PBEsol run on Mg3CuAl3Si2 [P-62m] finished: unit-cell volume (Z = 1) = 151.0 Å³, volume per atom = 16.78 Å³
MACE-MPA-0 (machine-learned potential) run on HfZrTi2O8 [Pmm2] finished: unit cell volume = 158.7 Å³, number of formula units Z = 1
HSE06 run on LaAu2ScO4 [C2/m] finished: cell volume V (16 atoms) = 264.6 Å³, volume per atom = 16.54 Å³
r²SCAN+rVV10 run on KSrSb [Pnma] finished: conventional cell volume = 470.9 Å³, number of atoms in the cell = 12
r²SCAN run on KHfTe2 [R3m] finished: cell volume V (hexagonal axes, 12 atoms) = 374.0 Å³
PET-OMat-S (machine-learned potential) run on Ta4Cr3RuN4 [I4mm] finished: volume of the conventional unit cell (24 atoms) = 274.8 Å³
LDA run on Ge2Ga2Se5 [P-3m1] finished: volume of the conventional unit cell (9 atoms) = 192.9 Å³, volume per atom = 21.43 Å³
r²SCANh run on InI2 [Pnna] finished: unit cell volume = 1076 Å³, number of formula units Z = 8
rev-vdW-DF2 run on B4AsN3 [P-43m] finished: cell volume V (8 atoms) = 62.41 Å³
r²SCAN+rVV10 run on MgV2O6 [C2/c] finished: unit-cell volume = 477.4 Å³, number of formula units Z = 4
r²SCAN run on Nd2CoOs3 [R-3m] finished: volume of the conventional unit cell (hexagonal axes, 18 atoms) = 328.9 Å³
PBEsol run on Mg2SnGeN4 [Pmn21] finished: unit-cell volume = 204.4 Å³, number of atoms in the cell = 16
rev-vdW-DF2 run on PdGeS2Te [C2/m] finished: unit cell volume (20 atoms) = 482.9 Å³
r²SCAN+rVV10 run on BaCaBi3 [Imm2] finished: cell volume = 354.6 Å³, number of formula units Z = 2
PBEsol run on MgPd5 [R32] finished: cell volume (hexagonal axes) = 266.3 Å³, number of formula units Z = 3
r²SCAN run on Ta3W4 [R3m] finished: unit cell volume (hexagonal axes, Z = 3) = 350.8 Å³, volume per atom = 16.71 Å³
r²SCAN+rVV10 run on Na3AlP2 [Ibam] finished: unit cell volume (Z = 4) = 527.8 Å³
SOGGA run on Sr2AuSb [Fm-3m] finished: cell volume V (16 atoms) = 463.9 Å³
r²SCAN run on Mg2Ir3P [R-3m] finished: conventional cell volume (hexagonal axes) = 273.4 Å³, number of atoms in the cell = 18
optB88-vdW run on Mg3Cd3HfO8 [C2/m] finished: volume of the unit cell = 377.2 Å³, number of formula units Z = 2
HSE06+D3 run on C5H8ON2F4 [C2/c] finished: volume of the conventional unit cell (80 atoms) = 748.0 Å³
PBEsol run on NaHS [Pmc21] finished: conventional cell volume (Z = 4) = 259.5 Å³
r²SCAN run on EuMg3SiN4 [I41/a] finished: volume of the conventional unit cell = 1788 Å³, number of atoms in the cell = 144
PET-OMAD-S (machine-learned potential) run on CuAl7 [Pmmm] finished: unit cell volume = 123.4 Å³, number of atoms in the cell = 8, volume per atom = 15.43 Å³